DFT results

Crystal & Functional & Remark & High-frequency dielectric constant ε$_{∞}$ & ε$_{static}$ \\
\hline
amorphous SiSe (atomic ratio Si:Se = 42:58) & r²SCAN+rVV10 & a learned potential made the glass & 5.13 & 6.56 \\
amorphous GeSiTe (atomic ratio Ge:Si:Te = 43:19:38) & r²SCAN+rVV10 & a learned potential made the glass & 16.3 & 25.2 \\
amorphous La39Hf33Zr28 oxynitride with 43% N & r²SCAN+rVV10 & a learned potential made the glass & 5.66 & 26.0 \\
amorphous Sn47Ga22In22W9 oxide & r²SCAN+rVV10 & a learned potential made the glass & 4.21 & 15.4 \\
amorphous Ti–Al–Nb–O (17.4 at.% Ti, 10.6 at.% Al, 6.1 at.% Nb and 65.9 at.% O) & r²SCAN+rVV10 & a learned potential made the glass & 4.61 & 19.6 \\
amorphous GeSeS (atomic ratio Ge:Se:S = 28:49:23) & r²SCAN+rVV10 & a learned potential made the glass & 5.48 & 7.34 \\
amorphous Si–K–B–O (20.3 at.% Si, 11.8 at.% K, 8.5 at.% B and 59.3 at.% O) & r²SCAN+rVV10 & a learned potential made the glass & 2.16 & 5.52 \\
amorphous In–Ga–Si–O (34.8 at.% In, 2.4 at.% Ga, 2.4 at.% Si and 60.5 at.% O) & r²SCAN+rVV10 & a learned potential made the glass & 4.30 & 15.0 \\
amorphous Ta–Nb–O (17.1 at.% Ta, 11.4 at.% Nb and 71.4 at.% O) & r²SCAN+rVV10 & a learned potential made the glass & 4.34 & 21.8 \\
amorphous Zr–La–O (31.1 at.% Zr, 2.7 at.% La and 66.2 at.% O) & r²SCAN+rVV10 & a learned potential made the glass & 4.73 & 24.7 \\
amorphous Al–Mg–Si–B–O (21.9 at.% Al, 9.7 at.% Mg, 6.9 at.% Si, 2 at.% B and 59.4 at.% O) & r²SCAN+rVV10 & a learned potential made the glass & 2.65 & 7.52 \\
amorphous In–Ga–Zn–O (16.9 at.% In, 13.6 at.% Ga, 11.9 at.% Zn and 57.6 at.% O) & r²SCAN+rVV10 & a learned potential made the glass & 4.17 & 14.1 \\
amorphous In–Sn–O (24.3 at.% In, 13.1 at.% Sn and 62.6 at.% O) & r²SCAN+rVV10 & a learned potential made the glass & 4.39 & 15.4 \\
amorphous Ti79Al21 oxide & r²SCAN+rVV10 & a learned potential made the glass & 5.00 & 24.7 \\
amorphous Al–Sr–O (38.4 at.% Al, 2 at.% Sr and 59.6 at.% O) & r²SCAN+rVV10 & a learned potential made the glass & 2.85 & 9.53 \\
amorphous Nb–La–Bi–Si–O (20.5 at.% Nb, 5.7 at.% La, 3.8 at.% Bi, 1.6 at.% Si and 68.5 at.% O) & r²SCAN+rVV10 & a learned potential made the glass & 4.49 & 23.9 \\
amorphous Al–B–Si–Zn–O (16 at.% Al, 12.5 at.% B, 7.8 at.% Si, 2.7 at.% Zn and 61 at.% O) & r²SCAN+rVV10 & a learned potential made the glass & 2.43 & 5.70 \\